Simulation summary

* CoSb₂F₈ (C2/m): r2SCAN+U+rVV10 net magnetic moment 3.00 μB per formula unit
* Bi₃La₅ (P6₃/mcm): DFT (PBE) net magnetic moment 0.00 μB per formula unit
* ThMn (Pm-3m): r2SCAN meta-GGA net magnetic moment 3.3 μB per formula unit
* CuNbO3 (R-3c): HSE06 hybrid DFT net magnetic moment 0.00 μB per formula unit